DFT results

r2SCAN shifted to the HSE06 gap predicts that Ag1 Al1 O8 Si3 [P-1, #2] has a lowest photon energy with direct absorption coefficient α_dir ≥ 1 μm⁻¹ of 6.43 eV, a theoretical blueshift of the absorption onset from the bandgap of 1.58 eV, a lowest photon energy with direct absorption coefficient α_dir ≥ 10 μm⁻¹ of 7.84 eV, a direct-transition absorption coefficient α(589 nm) of 0.00 per μm and an ideal solar cell efficiency for a 0.5 μm thick absorber with direct absorption only of 0.0 %.

r2SCAN shifted to the HSE06 gap gives F6 Mg1 Re1 [R-3, #148] a lowest photon energy with direct absorption coefficient α_dir ≥ 1 μm⁻¹ of 6.00 eV, a theoretical blueshift of the absorption onset from the bandgap of 1.87 eV, a lowest photon energy with direct absorption coefficient α_dir ≥ 10 μm⁻¹ of 8.09 eV, a direct-transition absorption coefficient α(589 nm) of 0.00 per μm and an ideal solar cell efficiency for a 0.5 μm thick absorber with direct absorption only of 0.0 %.

r2SCAN+U shifted to the HSE06 gap gives Cd1 Cr1 F6 Rb1 [Imma, #74] a lowest photon energy with direct absorption coefficient α_dir ≥ 1 μm⁻¹ of 6.17 eV, a theoretical blueshift of the absorption onset from the bandgap of 1.07 eV, a lowest photon energy with direct absorption coefficient α_dir ≥ 10 μm⁻¹ of 7.76 eV, a direct-transition absorption coefficient α(589 nm) of 0.00 per μm and an ideal solar cell efficiency for a 0.5 μm thick absorber with direct absorption only of 0.0 %.

r2SCAN shifted to the HSE06 gap with spin–orbit coupling gives RbAuI2 [R-3m] a lowest photon energy with direct absorption coefficient α_dir ≥ 1 μm⁻¹ of 4.37 eV, a theoretical blueshift of the absorption onset from the bandgap of 0.59 eV, a lowest photon energy with direct absorption coefficient α_dir ≥ 10 μm⁻¹ of 4.73 eV, a direct-transition absorption coefficient α(589 nm) of 0.00 per μm and an ideal solar cell efficiency for a 0.5 μm thick absorber with direct absorption only of 0.0 %.

r2SCAN+rVV10 shifted to the HSE06 gap gives Cl4 K1 Nb1 O1 [C2, #5] a lowest photon energy with direct absorption coefficient α_dir ≥ 1 μm⁻¹ of 3.75 eV, a theoretical blueshift of the absorption onset from the bandgap of 0.07 eV, a lowest photon energy with direct absorption coefficient α_dir ≥ 10 μm⁻¹ of 3.89 eV, a direct-transition absorption coefficient α(589 nm) of 0.00 per μm and an ideal solar cell efficiency for a 0.5 μm thick absorber with direct absorption only of 0.4 %.

r2SCAN shifted to the HSE06 gap gives Er2 O7 Si2 [P21/c, #14] (remark: 4f levels left out) a lowest photon energy with direct absorption coefficient α_dir ≥ 1 μm⁻¹ of 7.37 eV, a theoretical blueshift of the absorption onset from the bandgap of 0.65 eV, a lowest photon energy with direct absorption coefficient α_dir ≥ 10 μm⁻¹ of 8.05 eV, a direct-transition absorption coefficient α(589 nm) of 0.00 per μm and an ideal solar cell efficiency for a 0.5 μm thick absorber with direct absorption only of 0.0 %.

r2SCAN+U shifted to the HSE06 gap predicts that O5 P1 Rb1 V1 [P212121, #19] has a lowest photon energy with direct absorption coefficient α_dir ≥ 1 μm⁻¹ of 4.45 eV, a theoretical blueshift of the absorption onset from the bandgap of 0.07 eV, a lowest photon energy with direct absorption coefficient α_dir ≥ 10 μm⁻¹ of 6.38 eV, a direct-transition absorption coefficient α(589 nm) of 0.00 per μm and an ideal solar cell efficiency for a 0.5 μm thick absorber with direct absorption only of 0.0 %.

r2SCAN shifted to the HSE06 gap gives C1 Si1 [P63mc, #186] a lowest photon energy with direct absorption coefficient α_dir ≥ 1 μm⁻¹ of 4.64 eV, a theoretical blueshift of the absorption onset from the bandgap of 1.78 eV, a lowest photon energy with direct absorption coefficient α_dir ≥ 10 μm⁻¹ of 5.37 eV, a direct-transition absorption coefficient α(589 nm) of 0.00 per μm and an ideal solar cell efficiency for a 0.5 μm thick absorber with direct absorption only of 0.0 %.

r2SCAN+rVV10 shifted to the HSE06 gap gives C3H3F3NNaO3S [Pnma, #62] a lowest photon energy with direct absorption coefficient α_dir ≥ 1 μm⁻¹ of 7.99 eV, a theoretical blueshift of the absorption onset from the bandgap of 0.23 eV, a lowest photon energy with direct absorption coefficient α_dir ≥ 10 μm⁻¹ of 9.11 eV, a direct-transition absorption coefficient α(589 nm) of 0.00 per μm and an ideal solar cell efficiency for a 0.5 μm thick absorber with direct absorption only of 0.0 %.

r2SCAN+U shifted to the HSE06 gap predicts that Cr1 Mo1 Na2 O4 [P2/m, #10] has a lowest photon energy with direct absorption coefficient α_dir ≥ 1 μm⁻¹ of 3.22 eV, a theoretical blueshift of the absorption onset from the bandgap of 0.22 eV, a lowest photon energy with direct absorption coefficient α_dir ≥ 10 μm⁻¹ of 3.54 eV, a direct-transition absorption coefficient α(589 nm) of 0.00 per μm and an ideal solar cell efficiency for a 0.5 μm thick absorber with direct absorption only of 2.9 %.

r2SCAN shifted to the HSE06 gap predicts that RbPO3 [P21/c] has a lowest photon energy with direct absorption coefficient α_dir ≥ 1 μm⁻¹ of 7.84 eV, a theoretical blueshift of the absorption onset from the bandgap of 1.04 eV, a lowest photon energy with direct absorption coefficient α_dir ≥ 10 μm⁻¹ of 8.88 eV, a direct-transition absorption coefficient α(589 nm) of 0.00 per μm and an ideal solar cell efficiency for a 0.5 μm thick absorber with direct absorption only of 0.0 %.

r2SCAN+rVV10 shifted to the HSE06 gap predicts that CsAgZnS2 [Cmme] has a lowest photon energy with direct absorption coefficient α_dir ≥ 1 μm⁻¹ of 3.46 eV, a theoretical blueshift of the absorption onset from the bandgap of 0.20 eV, a lowest photon energy with direct absorption coefficient α_dir ≥ 10 μm⁻¹ of 4.03 eV, a direct-transition absorption coefficient α(589 nm) of 0.00 per μm and an ideal solar cell efficiency for a 0.5 μm thick absorber with direct absorption only of 1.7 %.

r2SCAN+rVV10 shifted to the HSE06 gap predicts that Br7 Ca2 Cs3 [I4/mmm, #139] has a lowest photon energy with direct absorption coefficient α_dir ≥ 1 μm⁻¹ of 5.84 eV, a theoretical blueshift of the absorption onset from the bandgap of 0.21 eV, a lowest photon energy with direct absorption coefficient α_dir ≥ 10 μm⁻¹ of 6.33 eV, a direct-transition absorption coefficient α(589 nm) of 0.00 per μm and an ideal solar cell efficiency for a 0.5 μm thick absorber with direct absorption only of 0.0 %.

r2SCAN shifted to the HSE06 gap predicts that Hf1 La2 O5 [Pnma, #62] has a lowest photon energy with direct absorption coefficient α_dir ≥ 1 μm⁻¹ of 5.52 eV, a theoretical blueshift of the absorption onset from the bandgap of 0.23 eV, a lowest photon energy with direct absorption coefficient α_dir ≥ 10 μm⁻¹ of 6.12 eV, a direct-transition absorption coefficient α(589 nm) of 0.00 per μm and an ideal solar cell efficiency for a 0.5 μm thick absorber with direct absorption only of 0.0 %.

r2SCAN+rVV10 shifted to the HSE06 gap predicts that C16H20O [P-1, #2] has a lowest photon energy with direct absorption coefficient α_dir ≥ 1 μm⁻¹ of 5.28 eV, a theoretical blueshift of the absorption onset from the bandgap of 0.02 eV, a lowest photon energy with direct absorption coefficient α_dir ≥ 10 μm⁻¹ of 5.48 eV, a direct-transition absorption coefficient α(589 nm) of 0.00 per μm and an ideal solar cell efficiency for a 0.5 μm thick absorber with direct absorption only of 0.0 %.

r2SCAN+U shifted to the HSE06 gap predicts that Cr1 O6 Sb1 Sr2 [I4/m, #87] has a lowest photon energy with direct absorption coefficient α_dir ≥ 1 μm⁻¹ of 3.79 eV, a theoretical blueshift of the absorption onset from the bandgap of 0.30 eV, a lowest photon energy with direct absorption coefficient α_dir ≥ 10 μm⁻¹ of 5.46 eV, a direct-transition absorption coefficient α(589 nm) of 0.00 per μm and an ideal solar cell efficiency for a 0.5 μm thick absorber with direct absorption only of 0.5 %.

r2SCAN+rVV10 shifted to the HSE06 gap gives InCl3 [C2/m] a lowest photon energy with direct absorption coefficient α_dir ≥ 1 μm⁻¹ of 5.05 eV, a theoretical blueshift of the absorption onset from the bandgap of 0.13 eV, a lowest photon energy with direct absorption coefficient α_dir ≥ 10 μm⁻¹ of 5.48 eV, a direct-transition absorption coefficient α(589 nm) of 0.00 per μm and an ideal solar cell efficiency for a 0.5 μm thick absorber with direct absorption only of 0.0 %.

r2SCAN+rVV10 shifted to the HSE06 gap predicts that Ba1 Br6 Hf1 [C2/m, #12] has a lowest photon energy with direct absorption coefficient α_dir ≥ 1 μm⁻¹ of 4.30 eV, a theoretical blueshift of the absorption onset from the bandgap of 0.34 eV, a lowest photon energy with direct absorption coefficient α_dir ≥ 10 μm⁻¹ of 4.47 eV, a direct-transition absorption coefficient α(589 nm) of 0.00 per μm and an ideal solar cell efficiency for a 0.5 μm thick absorber with direct absorption only of 0.0 %.

r2SCAN+rVV10 shifted to the HSE06 gap predicts that C12H8Cl2N2 [P21/c, #14] has a lowest photon energy with direct absorption coefficient α_dir ≥ 1 μm⁻¹ of 3.00 eV, a theoretical blueshift of the absorption onset from the bandgap of 0.02 eV, a lowest photon energy with direct absorption coefficient α_dir ≥ 10 μm⁻¹ of 3.04 eV, a direct-transition absorption coefficient α(589 nm) of 0.00 per μm and an ideal solar cell efficiency for a 0.5 μm thick absorber with direct absorption only of 4.5 %.

r2SCAN shifted to the HSE06 gap predicts that Al1 In1 O4 Zn1 [Cmcm, #63] has a lowest photon energy with direct absorption coefficient α_dir ≥ 1 μm⁻¹ of 3.82 eV, a theoretical blueshift of the absorption onset from the bandgap of 0.49 eV, a lowest photon energy with direct absorption coefficient α_dir ≥ 10 μm⁻¹ of 5.09 eV, a direct-transition absorption coefficient α(589 nm) of 0.00 per μm and an ideal solar cell efficiency for a 0.5 μm thick absorber with direct absorption only of 0.2 %.

r2SCAN+U shifted to the HSE06 gap predicts that Ca3 Co1 O12 Se4 [I41/a, #88] has a lowest photon energy with direct absorption coefficient α_dir ≥ 1 μm⁻¹ of 5.27 eV, a theoretical blueshift of the absorption onset from the bandgap of 0.53 eV, a lowest photon energy with direct absorption coefficient α_dir ≥ 10 μm⁻¹ of 6.00 eV, a direct-transition absorption coefficient α(589 nm) of 0.00 per μm and an ideal solar cell efficiency for a 0.5 μm thick absorber with direct absorption only of 0.0 %.

r2SCAN shifted to the HSE06 gap gives B2 H8 Mn1 [I41/acd, #142] a lowest photon energy with direct absorption coefficient α_dir ≥ 1 μm⁻¹ of 5.53 eV, a theoretical blueshift of the absorption onset from the bandgap of 0.17 eV, a lowest photon energy with direct absorption coefficient α_dir ≥ 10 μm⁻¹ of 5.74 eV, a direct-transition absorption coefficient α(589 nm) of 0.00 per μm and an ideal solar cell efficiency for a 0.5 μm thick absorber with direct absorption only of 0.0 %.

r2SCAN+U shifted to the HSE06 gap gives Cr1 Gd2 O7 Sb1 [Imma, #74] a lowest photon energy with direct absorption coefficient α_dir ≥ 1 μm⁻¹ of 4.44 eV, a theoretical blueshift of the absorption onset from the bandgap of 1.10 eV, a lowest photon energy with direct absorption coefficient α_dir ≥ 10 μm⁻¹ of 5.53 eV, a direct-transition absorption coefficient α(589 nm) of 0.00 per μm and an ideal solar cell efficiency for a 0.5 μm thick absorber with direct absorption only of 0.0 %.

r2SCAN shifted to the HSE06 gap predicts that La2(SO4)3 [R-3c] has a lowest photon energy with direct absorption coefficient α_dir ≥ 1 μm⁻¹ of 7.51 eV, a theoretical blueshift of the absorption onset from the bandgap of 0.07 eV, a lowest photon energy with direct absorption coefficient α_dir ≥ 10 μm⁻¹ of 7.57 eV, a direct-transition absorption coefficient α(589 nm) of 0.00 per μm and an ideal solar cell efficiency for a 0.5 μm thick absorber with direct absorption only of 0.0 %.

r2SCAN+U shifted to the HSE06 gap gives Li2 Na2 Ni1 O6 Te1 [C2, #5] a lowest photon energy with direct absorption coefficient α_dir ≥ 1 μm⁻¹ of 5.05 eV, a theoretical blueshift of the absorption onset from the bandgap of 0.84 eV, a lowest photon energy with direct absorption coefficient α_dir ≥ 10 μm⁻¹ of 5.55 eV, a direct-transition absorption coefficient α(589 nm) of 0.00 per μm and an ideal solar cell efficiency for a 0.5 μm thick absorber with direct absorption only of 0.0 %.

r2SCAN shifted to the HSE06 gap predicts that 3R beta-CuSCN [R3m, #160] has a lowest photon energy with direct absorption coefficient α_dir ≥ 1 μm⁻¹ of 3.80 eV, a theoretical blueshift of the absorption onset from the bandgap of 0.39 eV, a lowest photon energy with direct absorption coefficient α_dir ≥ 10 μm⁻¹ of 4.43 eV, a direct-transition absorption coefficient α(589 nm) of 0.00 per μm and an ideal solar cell efficiency for a 0.5 μm thick absorber with direct absorption only of 0.2 %.

r2SCAN+rVV10 shifted to the HSE06 gap gives C16H12BrClO2S [P-1, #2] a lowest photon energy with direct absorption coefficient α_dir ≥ 1 μm⁻¹ of 4.32 eV, a theoretical blueshift of the absorption onset from the bandgap of 0.18 eV, a lowest photon energy with direct absorption coefficient α_dir ≥ 10 μm⁻¹ of 4.62 eV, a direct-transition absorption coefficient α(589 nm) of 0.00 per μm and an ideal solar cell efficiency for a 0.5 μm thick absorber with direct absorption only of 0.0 %.

r2SCAN+rVV10 shifted to the HSE06 gap predicts that Cl1 In1 Se1 [P21/c, #14] has a lowest photon energy with direct absorption coefficient α_dir ≥ 1 μm⁻¹ of 3.03 eV, a theoretical blueshift of the absorption onset from the bandgap of 0.13 eV, a lowest photon energy with direct absorption coefficient α_dir ≥ 10 μm⁻¹ of 3.71 eV, a direct-transition absorption coefficient α(589 nm) of 0.00 per μm and an ideal solar cell efficiency for a 0.5 μm thick absorber with direct absorption only of 4.4 %.

r2SCAN+rVV10 shifted to the HSE06 gap gives C2 F2 O5 [P41212, #92] a lowest photon energy with direct absorption coefficient α_dir ≥ 1 μm⁻¹ of 7.26 eV, a theoretical blueshift of the absorption onset from the bandgap of 0.06 eV, a lowest photon energy with direct absorption coefficient α_dir ≥ 10 μm⁻¹ of 7.62 eV, a direct-transition absorption coefficient α(589 nm) of 0.00 per μm and an ideal solar cell efficiency for a 0.5 μm thick absorber with direct absorption only of 0.0 %.

r2SCAN+rVV10 shifted to the HSE06 gap gives In2 S4 Sr1 [Cccm, #66] a lowest photon energy with direct absorption coefficient α_dir ≥ 1 μm⁻¹ of 3.35 eV, a theoretical blueshift of the absorption onset from the bandgap of 0.09 eV, a lowest photon energy with direct absorption coefficient α_dir ≥ 10 μm⁻¹ of 3.96 eV, a direct-transition absorption coefficient α(589 nm) of 0.00 per μm and an ideal solar cell efficiency for a 0.5 μm thick absorber with direct absorption only of 1.9 %.

r2SCAN+U shifted to the HSE06 gap predicts that ZnNiF5 [P21/c] has a lowest photon energy with direct absorption coefficient α_dir ≥ 1 μm⁻¹ of 3.21 eV, a theoretical blueshift of the absorption onset from the bandgap of 0.04 eV, a lowest photon energy with direct absorption coefficient α_dir ≥ 10 μm⁻¹ of 3.67 eV, a direct-transition absorption coefficient α(589 nm) of 0.00 per μm and an ideal solar cell efficiency for a 0.5 μm thick absorber with direct absorption only of 2.6 %.

r2SCAN shifted to the HSE06 gap gives Yb6NpO12 [R-3] a lowest photon energy with direct absorption coefficient α_dir ≥ 1 μm⁻¹ of 3.66 eV, a theoretical blueshift of the absorption onset from the bandgap of 0.02 eV, a lowest photon energy with direct absorption coefficient α_dir ≥ 10 μm⁻¹ of 3.86 eV, a direct-transition absorption coefficient α(589 nm) of 0.00 per μm and an ideal solar cell efficiency for a 0.5 μm thick absorber with direct absorption only of 0.7 %.